Computed values

ZnCa2SbN (space group P4/mmm, No. 123)
functional: HSE06 + spin-orbit coupling
undoped Seebeck coefficient (300 K): 15 μV/K
undoped Seebeck coefficient (600 K): 25 μV/K
undoped Seebeck coefficient (900 K): 24 μV/K

Ag3SF (space group R3, No. 146)
functional: HSE06 + spin-orbit coupling
undoped Seebeck coefficient (a, 900 K): -530 μV/K
undoped Seebeck coefficient (c, 900 K): -357 μV/K

AlSrGeF (space group P4/nmm, No. 129)
functional: r2SCAN + spin-orbit coupling
remark: The undoped crystal's own electrons and holes change the coefficient by 10 μV/K or more up to 10²⁰ per cm³ at 300 K, up to 10²⁰ at 600 K and up to 10²¹ at 900 K, and the second set's often at heavier doping and lower temperature too. Those values hang on the overlap, and on giving electrons and holes the same relaxation time. r2SCAN can close a real gap. HSE06 gives these bands no gap
undoped Seebeck coefficient (300 K): 43 μV/K
undoped Seebeck coefficient (600 K): 53 μV/K
undoped Seebeck coefficient (900 K): 46 μV/K

Ga7Pd3 (space group Im-3m, No. 229)
functional: HSE06 + spin-orbit coupling
undoped Seebeck coefficient (300 K): 2 μV/K
undoped Seebeck coefficient (600 K): 2 μV/K
undoped Seebeck coefficient (900 K): 4 μV/K

Sn3TeSeS (space group P2_1/m, No. 11)
functional: r2SCAN + spin-orbit coupling
remark: The undoped crystal's own electrons and holes change the coefficient by 10 μV/K or more up to 10¹⁹ per cm³ at 600 K and up to 10¹⁹ at 900 K, and the second set's often at heavier doping and lower temperature too. Those values, of which some even have their sign reversed, hang on the gap, and on giving electrons and holes the same relaxation time. r2SCAN usually makes a gap too narrow. HSE06 gives these bands a gap of 0.54 eV
undoped Seebeck coefficient (best conducting, 300 K): 159 μV/K
undoped Seebeck coefficient (best conducting, 600 K): 29 μV/K
undoped Seebeck coefficient (second, 300 K): -137 μV/K
undoped Seebeck coefficient (second, 600 K): -155 μV/K
undoped Seebeck coefficient (second, 900 K): -154 μV/K

BiSbTe (space group Pnma)
functional: r2SCAN + spin-orbit coupling
remark: The undoped crystal's own electrons and holes change the coefficient by 10 μV/K or more up to 10²⁰ per cm³ at 300 K, up to 10²⁰ at 600 K and up to 10²¹ at 900 K, and the second set's often at heavier doping and lower temperature too. Those values, of which some even have their sign reversed, hang on the overlap, and on giving electrons and holes the same relaxation time. r2SCAN can close a real gap. HSE06 gives these bands no gap
undoped Seebeck coefficient (a, 300 K): -68 μV/K
undoped Seebeck coefficient (a, 600 K): -104 μV/K
undoped Seebeck coefficient (a, 900 K): -131 μV/K
undoped Seebeck coefficient (b, 300 K): 29 μV/K
undoped Seebeck coefficient (b, 600 K): 20 μV/K
undoped Seebeck coefficient (b, 900 K): 3 μV/K

Sn2AgYSe4 (space group P2/m, No. 10)
functional: r2SCAN + spin-orbit coupling
remark: The undoped crystal's own electrons and holes change the coefficient by 10 μV/K or more up to 10¹⁸ per cm³ at 600 K and up to 10¹⁹ at 900 K, and the second set's often at heavier doping and lower temperature too. Those values hang on the gap, and on giving electrons and holes the same relaxation time. r2SCAN usually makes a gap too narrow. HSE06 gives these bands a gap of 0.90 eV
undoped Seebeck coefficient (600 K): 111 μV/K
undoped Seebeck coefficient (900 K): 92 μV/K

PbTe (lead telluride) (space group P6_3/mmc, No. 194)
functional: r2SCAN + spin-orbit coupling
remark: The undoped crystal's own electrons and holes change the coefficient by 10 μV/K or more up to 10²⁰ per cm³ at 300 K, up to 10²¹ at 600 K and up to 10²¹ at 900 K, and the second set's often at heavier doping and lower temperature too. Those values hang on the overlap, and on giving electrons and holes the same relaxation time. r2SCAN can close a real gap. HSE06 gives these bands no gap
undoped Seebeck coefficient (600 K): 7 μV/K
undoped Seebeck coefficient (900 K): 2 μV/K

Bi2GeSe4 (space group R-3m, No. 166)
functional: HSE06 + spin-orbit coupling
undoped Seebeck coefficient (300 K): -102 μV/K
undoped Seebeck coefficient (600 K): -22 μV/K
undoped Seebeck coefficient (900 K): 20 μV/K

AlCdSbS (space group R3m, No. 160)
functional: HSE06 + spin-orbit coupling
undoped Seebeck coefficient (a, 600 K): 49 μV/K
undoped Seebeck coefficient (a, 900 K): 14 μV/K
undoped Seebeck coefficient (c, 600 K): -774 μV/K
undoped Seebeck coefficient (c, 900 K): -568 μV/K

ZnCd2Hg2Te5 (space group I-4m2, No. 119)
functional: HSE06 + spin-orbit coupling
undoped Seebeck coefficient (300 K): -766 μV/K
undoped Seebeck coefficient (600 K): -396 μV/K
undoped Seebeck coefficient (900 K): -268 μV/K

Bi4CaS7 (space group Cm, No. 8)
functional: r2SCAN + spin-orbit coupling
remark: The undoped crystal's own electrons and holes change the coefficient by 10 μV/K or more up to 10¹⁹ per cm³ at 900 K, and the second set's often at heavier doping and lower temperature too. Those values, of which some even have their sign reversed, hang on the gap, and on giving electrons and holes the same relaxation time. r2SCAN usually makes a gap too narrow. HSE06 gives these bands a gap of 1.00 eV
undoped Seebeck coefficient (best conducting, 600 K): -461 μV/K
undoped Seebeck coefficient (best conducting, 900 K): -358 μV/K
undoped Seebeck coefficient (second, 600 K): -261 μV/K
undoped Seebeck coefficient (second, 900 K): -215 μV/K
undoped Seebeck coefficient (third, 600 K): 574 μV/K
undoped Seebeck coefficient (third, 900 K): 398 μV/K